At the PBEsol with spin–orbit coupling level, BaIrGe3 in I4mm shows a phonon cutoff energy of 30 meV.

At the PBEsol on HSE06 bands level, negative charge carriers (e⁻) in chalcopyrite CuAlSe2 shows a phonon cutoff energy of 48 meV.

At the DFT (r2SCAN) level, Sc4NbRu5 in P4/mmm shows a phonon cutoff energy of 40 meV.

At the DFT (r2SCAN) level, Sr4GaSi3 in Pmm2 shows a phonon cutoff energy of 40 meV.

At the PBEsol with spin–orbit coupling level, CdI2-type IrTe2 shows a phonon cutoff energy of 22 meV.

At the PBEsol with spin–orbit coupling level, ordered Ta0.5Nb0.5Pt in Cmmm shows a phonon cutoff energy of 32 meV.

At the DFT (r2SCAN) level, Mg6Cu16Si7-type Nb6Ni16Ge7 shows a phonon cutoff energy of 43 meV.

At the DFT (r2SCAN) level, YNi12B6 in R-3m shows a phonon cutoff energy of 80 meV.